BaCuF6 (R-3m, rhombohedral) / r²SCAN / free-carrier plasma energy without interband screening: 1.03 eV / smallest principal Drude plasma energy ħω_p: 0.27 eV / energy of the lowest-lying plasmon: 0.90 eV / transparency window width above the plasmon energy: 0.43 eV / solar absorptance of an opaque sample: 81 % / daylight transmittance of a 10 nm film: 77 %
Y4ScAl2 (R-3m) / r²SCAN / average Bader volume per Y atom: 22.0 Å3 / average Bader volume per Sc atom: 16.8 Å3 / average Bader volume per Al atom: 41.5 Å3
Mg2Pd3In (P-3m1, trigonal) / r²SCAN / absorptive part of the interband relative permittivity at 0.5 eV: 67 / absorptive part of the interband relative permittivity at 0.75 eV: 17 / absorptive part of the interband relative permittivity at 1 eV: 6.8 / absorptive part of the interband relative permittivity at 1.25 eV: 3.9 / absorptive part of the interband relative permittivity at 1.5 eV: 2.8 / absorptive part of the interband relative permittivity at 2 eV: 4.6
Mg4CoIn (Immm, orthorhombic) / r²SCAN / C44: 33.2 GPa / C55: 23.9 GPa / C66: 10.5 GPa
PbVTeO6 (P-31c, trigonal) / HSE06 / largest absolute integrated magnetization in any V atomic sphere: 0.80 Bohr magnetons
Ca2Ir2GaSi (P4mm) / GGA-PBEsol / frequency of the lowest Γ-point optical mode (negative values denote imaginary frequencies): 126.4 1/cm / phonon-limited basal-plane resistivity at 300 K: 30.38 μΩ·cm / ρph(300 K) along c: 33.65 μΩ·cm / electron-phonon interaction constant lambda: 0.250 / electron mean free path (EMFP) at 300 K: 7.048 nm
EuHCl (P4/nmm, tetragonal) / r²SCAN / ⟨q_Bader⟩(Eu): 1.51 e / ⟨q_Bader⟩(H): -0.69 e / ⟨q_Bader⟩(Cl): -0.82 e
CaRhO3 (Cmcm) / r²SCAN (remark: the magnetic order is undecided) / maximum atomic magnetic moment μ_max: 0.49 Bohr magnetons / net magnetization: 0.21 T / absolute DOS spin polarization at EF: 100 % / min(E_non-FM) − EFM: 2 meV per magnetic atom